Simulation summary

Calculations on Sr4P3 in I-43d with r²SCAN+rVV10 yield a partial DOS of Sr 4d states at EF per eV and Sr atom of 0.31 and a partial DOS of P 3p states at EF per eV and P atom of 1.68.

Calculations on Tl3La(BO3)4 in R32 with DFT-r2SCAN yield an E above hull of 33 meV/atom, a cohesive energy Ec of 5.53 eV per atom, a theoretical density of 6.61 g/cc and a ΔEf with SOC of -2.065 eV per atom.

Calculations on Ti8Cu3Zn in P4/mmm with DFT-r2SCAN yield a bandwidth of hyperbolic dispersion of 0.00 eV and an interband ε2 averaged over 800–2500 nm of 38.

With DFT-r2SCAN, we obtain for triclinic ZnNaHP2O7 in No. 2 a magnitude of e²qQ/h at the Zn site of 6.39 MHz, a maximum zinc nuclear quadrupole resonance (NQR) frequency of 1.81 MHz, a principal component of the electric field gradient at the hydrogen site of 1.50 ×10²¹ V/m², an EFG asymmetry parameter η at the H site of 0.22, a magnitude of e²qQ/h at the H site of 0.103 MHz and a maximum hydrogen nuclear quadrupole resonance (NQR) frequency of 0.083 MHz.

Calculations on orthorhombic HfNbP (hafnium niobium phosphide) in No. 62 with DFT-r2SCAN yield a G-modulus of 108 GPa, a Young's modulus of 271 GPa, a Poisson's coefficient ν of 0.26, a theoretical density of 10 g/cc, a bulk modulus B of 186 GPa and an AU of 0.33.

Calculations on a S atom occupying a Sb lattice site (site 2 of 4) in rhombohedral Al7GaAs4Sb4 in No. 160 (site fraction 1/12) with DFT-HSE06 yield a computed largest energy gap near the Fermi level of 0.770 eV and a computed E_gap (HOMO-LUMO) of 0.000 eV.

Calculations on monoclinic Cu2UI8 (copper uranium iodide) in No. 12 with r²SCAN+rVV10 yield an E above hull of 26 meV/atom, a cohesive energy Ec of 2.91 eV per atom, a theoretical density of 5.28 g/cc and a ΔEf with SOC of -0.546 eV per atom.

With TASK, we obtain for hexagonal ScIn5S9 (scandium indium sulfide) in No. 185 a computed TASK band gap indirectness (E_dir − Eg) of 0.13 eV.

Calculations on orthorhombic Sc5TiRu6 intermetallic in No. 65 with DFT-r2SCAN yield a partial DOS of Sc 3d states at EF per eV and Sc atom of 0.45, a partial DOS of Ti 3d states at EF per eV and Ti atom of 0.67 and a partial DOS of Ru 4d states at EF per eV and Ru atom of 0.63.

Calculations on Y2Pt3AlGe4 in P-4m2 with DFT-r2SCAN yield a shortest Pt–Ge distance of 2.43 Å, a shortest Al–Ge distance of 2.58 Å and a shortest Y–Ge distance of 3.07 Å.

Calculations on monoclinic ErAcPdSe3 (erbium actinium palladium selenide) in No. 11 with r²SCAN+rVV10 yield a density-of-states mass of conduction electrons of 0.69 m_e, a conduction-band effective DOS at 300 K of 1.5e+19 cm⁻³, an energy difference between the first and second conduction bands of 0.27 eV, an effective hole mass of 0.74 m_e, a m*_DOS,h of 0.90 m_e and a 300 K effective density of valence-band states NV of 2.2e+19 cm⁻³.

Calculations on MnCr2SnO6 in R3 (at 300 K) with r²SCAN+U yield a cubic anharmonic force as a percentage of the harmonic force at classical thermal displacements of 14, a percentage share of four-phonon interactions in the scattering of heat-conducting phonons of 3 and a wave-like tunneling share of κL in percent of 1.